Within r2SCAN meta-GGA, MgZr(PO₄)₂·4H₂O (P1̄, No. 2) is found to have a bulk modulus of 44 GPa.
Zr15Co13Bi15 (Imm2) was studied in r2SCAN meta-GGA, where its bulk modulus equals 122 GPa.
Within r2SCAN meta-GGA, Y4Al4O11 (Pm) is found to have a bulk modulus of 189 GPa.
VCoNiPt (Pmmm, No. 47) was studied in r2SCAN meta-GGA, where its bulk modulus equals 208 GPa.
Co₄GaSb₁₂ (Im3̄, No. 204) was studied in r2SCAN meta-GGA, where its bulk modulus equals 91 GPa.
Within r2SCAN meta-GGA, Sc₈CoNi₂ (C2/m, No. 12) is found to have a bulk modulus of 73 GPa.
CaPdSi (Imm2, No. 44) was studied in r2SCAN meta-GGA, where its bulk modulus equals 91 GPa.
Within r2SCAN meta-GGA, Er₂AlSi₃ (Pnma, No. 62) is found to have a bulk modulus of 86 GPa.
WPd3In2 (P4/mmm) was studied in HSE06 hybrid DFT, where its bulk modulus equals 168 GPa.
Sc2Co4SnGe (P4/mmm) was studied in DFT (PBEsol), where its bulk modulus equals 166 GPa.
AgNiSe3 (C2/m) was studied in r2SCAN meta-GGA, where its bulk modulus equals 72 GPa.
Ti₆PdIn (Pm3̄, No. 200) was studied in r2SCAN meta-GGA, where its bulk modulus equals 119 GPa.
Within r2SCAN meta-GGA, TmPd₂Si (Pnma, No. 62) is found to have a bulk modulus of 143 GPa.
Mg3NbPt12 (P4/mmm) was studied in r2SCAN meta-GGA, where its bulk modulus equals 219 GPa.
Within r2SCAN meta-GGA, V₂₅O₃₂ (C2, No. 5) is found to have a bulk modulus of 178 GPa.
ordered Cd₀.₂Zn₀.₈Se (I4̄m2, No. 119) was studied in r2SCAN+rVV10, where its bulk modulus equals 65 GPa.